| formula | functional | valence band offset ΔEv (positive if lower in the substrate) [eV] | conduction band offset ΔEc (positive if lower in the substrate) [eV] |
|---|---|---|---|
| Fm-3m PbSe(110) on F-43m ScPtSb(110) | r2SCAN+rVV10 with HSE06 band edges | -1.00 | -1.47 |